First-principles data

| Crystal | Space group | Theory | Result |
|---|---|---|---|
| Au2HgSiSe4 | I-42m, #121 | BEEF-vdW | volume of the unit cell (Z = 2) 435.6 Å³; volume per atom 27.22 Å³ |
| Cu6Si | P4/mmm, #123 | LDA | volume of the unit cell (Z = 1) 84.03 Å³; volume per atom 12.00 Å³ |
| La3PaO7 | Cmcm, #63 | HSE06 | volume of the unit cell 716.3 Å³; number of atoms in the cell 44 |
| CaNiMoO6 | P-6c2 | r2SCAN+U | volume of the unit cell (18 atoms) 218.2 Å³; volume per atom 12.12 Å³ |
| Al3BN2P2 | P3m1, #156 | HISS | volume of the unit cell (8 atoms) 103.3 Å³ |
| Cr2MnC2 | Cmcm, #63 | PBEsol | volume of the unit cell 170.8 Å³; number of formula units Z 4; volume per atom 8.540 Å³ |
| V2Rh3 | Immm, #71 | MS-B86bl | volume of the unit cell 135.6 Å³; number of formula units Z 2 |
| KCa2Cd2P3 | R-3m, #166 | r2SCAN+rVV10 | volume of the unit cell (hexagonal axes, 24 atoms) 591.4 Å³ |
| tungstenite (WS2) | P6_3/mmc, #194 | PET-OMAD-S+D3(BJ) (machine-learned potential) | volume of the unit cell (6 atoms) 99.16 Å³ |
| CuVF6 | P-1, #2 | r2SCAN+U | volume of the unit cell 97.52 Å³; number of formula units Z 1 |
| anhydrite (CaSO4) | Cmcm, #63 | LDA | volume of the unit cell 287.4 Å³; number of atoms in the cell 24 |
| La2GdSi2 | P4/mbm, #127 | r2SCAN | volume of the unit cell 272.2 Å³; number of atoms in the cell 10 |
| InGa3Al4P8 | R3m, #160 | PBEsol | volume of the unit cell (hexagonal axes) 1004 Å³; number of formula units Z 3; volume per atom 20.91 Å³ |
| In2Ge2S5 | P-3m1 | r2SCAN+rVV10 | volume of the unit cell (Z = 1) 190.7 Å³; volume per atom 21.19 Å³ |
| SnO2 | C2/m, #12 | HSE06 | volume of the unit cell (18 atoms) 229.4 Å³ |
| GeSn2N4 | P2_1/m, #11 | PBEsol | volume of the unit cell 212.1 Å³; number of formula units Z 2 |